Computed values

Yb₂PdGe₆ in #38 by DFT (r2SCAN) -> energy above hull 94 meV/atom, cohesive energy 3.93 eV/atom, states at Fermi level 0.63 per eV per atom, unenhanced Sommerfeld coefficient 13.32 mJ/(mol K²), density 8.17 g/cm³, formation energy with spin-orbit coupling -0.442 eV/atom
Mg₂InGa₈ in #123 by DFT (r2SCAN) -> energy above hull 92 meV/atom, cohesive energy 2.59 eV/atom, states at Fermi level 0.33 per eV per atom, unenhanced Sommerfeld coefficient 8.5 mJ/(mol K²), density 5.67 g/cm³